DFT results

EAM (force field) predicts that Ti6PdPt [Pm-3] has a wavenumber of the lowest-lying optical phonon at the Brillouin zone centre (negative if imaginary) of 76.13 cm-1.